Computed values

## ordered Hf0.5Zr0.5Al3 [I4mm]
r²SCAN, harmonic, at constant volume results
harmonic heat capacity at 298 K by r2SCAN: 88.8 J/(mol K)